DFT results

Q: What does r2SCAN+rVV10 give for MnCu2SiTe4 (space group No. 121)?
A: The highest mode slope is 6.7 cm-1/GPa, the highest mode Gruneisen parameter is 1.08, the least Gruneisen parameter of modes from 50 cm-1 is -0.3 and the bulk modulus is 57 GPa.

Q: What does r²SCAN give for Mg3Mn2Al18 (space group Fd-3m)?
A: The highest mode slope is 7.6 cm-1/GPa, the highest mode Gruneisen parameter is 1.54, the least Gruneisen parameter of modes from 50 cm-1 is 0.5 and the bulk modulus is 80 GPa.

Task: estimate the r²SCAN result for B19 PtV (space group No. 51).
Answer: highest mode slope 2.5 cm-1/GPa, highest mode Gruneisen parameter 2.19, least Gruneisen parameter of modes from 50 cm-1 1.8 and bulk modulus 221 GPa

Task: estimate the r²SCAN result for Cu3SbSe4 (space group No. 121).
Answer: highest mode slope 4.6 cm-1/GPa, highest mode Gruneisen parameter 1.46, least Gruneisen parameter of modes from 50 cm-1 -1.9 and bulk modulus 66 GPa

Task: estimate the r²SCAN result for GaZnPS (space group No. 160).
Answer: highest mode slope 5.8 cm-1/GPa, highest mode Gruneisen parameter 1.26, least Gruneisen parameter of modes from 50 cm-1 -0.9 and bulk modulus 82 GPa

Q: What does r²SCAN give for SnDyGe (space group No. 63)?
A: The highest mode slope is 3.4 cm-1/GPa, the highest mode Gruneisen parameter is 1.17, the least Gruneisen parameter of modes from 50 cm-1 is 0.65 and the bulk modulus is 70 GPa.

Q: What does r²SCAN give for Cd2Ge2AsP3 (space group No. 5)?
A: The highest mode slope is 8.1 cm-1/GPa, the highest mode Gruneisen parameter is 1.52, the least Gruneisen parameter of modes from 50 cm-1 is -1.4 and the bulk modulus is 70 GPa.

Task: estimate the r²SCAN result for ThCr2Si2-type Pd2LaAs2.
Answer: highest mode slope 5.5 cm-1/GPa, highest mode Gruneisen parameter 2.67, least Gruneisen parameter of modes from 50 cm-1 2.13 and bulk modulus 111 GPa